Q: What does MACE-MPA-0 (machine-learned potential) give for AsNi2GaO6 (No. 146) (constrained to the SbNi2GaO6 lattice)?
A: The C44 is 24.34 GPa, the VRH Poisson's ratio is 0.344, the polycrystalline longitudinal sound velocity is 5.198 km s⁻¹, the v_t (polycrystal) is 2.535 km s⁻¹ and the θ_D from elastic constants is 385.1 K.

Q: What does MACE-MPA-0 (machine-learned potential) give for the Ru-Sn compound RuSn2 (No. 123)?
A: The C44 is 12.22 GPa, the VRH Poisson's ratio is 0.373, the polycrystalline longitudinal sound velocity is 3.766 km s⁻¹, the v_t (polycrystal) is 1.692 km s⁻¹ and the θ_D from elastic constants is 206.1 K.